Ba2In2Rh (C2/m, no. 12); DFT-r2SCAN; stiffness coefficient c11 38.3 GPa; stiffness coefficient c12 24.3 GPa; stiffness coefficient c13 19.6 GPa; stiffness coefficient c22 41.6 GPa; stiffness coefficient c23 32.4 GPa; stiffness coefficient c33 67.4 GPa
Hf2O6Ti (P4_2/mnm, no. 136); DFT-r2SCAN (remark: without LO-TO splitting); highest phonon wavenumber at q = 0 (without LO–TO splitting) 806 cm-1
AlInS2 (C2/c, no. 15); r²SCAN+rVV10; bulk modulus B 27 GPa
AlNSc2Ti (P4/mmm, no. 123); DFT (LDA); atomic volume 15.2 Å³ per atom
LaMg4Rh (Pmma, no. 51); DFT-r2SCAN; spectral width of the hyperbolic regime 0.00 eV; interband ε2 averaged over 800–2500 nm 43
AsGaO4 (P2_1/c, no. 14); DFT-r2SCAN; electronic dielectric permittivity εel (r2SCAN meta-GGA) 4.21
Br6Na2Re (R-3, no. 148); r²SCAN+rVV10; principal component of the electric field gradient at the sodium site 0.27 ×10²¹ V/m²; ηQ(Na) 0.02; Na NQCC (absolute value) 0.674 MHz; highest zero-field quadrupole resonance frequency of the Na nuclei 0.337 MHz; principal component of the electric field gradient at the rhenium site -0.69 ×10²¹ V/m²; ηQ(Re) 0.45
Cu3GaZr (P2_1/m, no. 11); DFT-r2SCAN; ωp 3.90 eV; RMS Fermi velocity 4.15 ×10⁵ m/s; ρλ 14.7 ×10⁻¹⁶ Ω m²; minimum unscreened plasma frequency 2.83 eV; ħω_p (max) 4.99 eV; ρλ product along the best axis 9.27 ×10⁻¹⁶ Ω m²
RbNaAg2Se2 (C2/m); DFT-HSE06; conduction-band effective mass 0.46 m0
TiNb3Mo2C3 (P3m1); MACE-MPA-0 (machine-learned potential); isotropic shear modulus μ (Hill approximation) 75.95 GPa; Hill-averaged Young's modulus 205.7 GPa; C11 398.5 GPa; C12 162.7 GPa; C13 146.6 GPa; C33 403.2 GPa
hexagonal AuSn(10-10)/cubic NiO(100) interface; r²SCAN+rVV10 (remark: this method failed a lab check: work of separation); interfacial work of separation 1.01 J/m^2
Pb3ZrTi2O9 (Pmm2), Tl on Pb's site, site 2g at 0 0.33 0.0; DFT-HSE06; transition level (+/-) above Ev 0.72 eV; transition level (+/-) below Ec 2.67 eV